PBEsol+DMFT run on CoCuRuTi (space group F-43m) finished: electronic heat capacity coefficient γ = 29.168 mJ/(mol K²)
PBEsol+DMFT run on O2Ru2S4Sr (space group C2) finished: electronic heat capacity coefficient γ = 6.849 mJ/(mol K²)